Computed values

MACE-MPA-0 (machine-learned potential) predicts that Zr2NiSi in P21/m has a conventional cell volume (8 atoms) of 140.1 Å³.